Simulation summary

ordered Ba0.5Ca0.5Ag2 (P6/mmm)
functional: r²SCAN
E_form: -0.29 eV per atom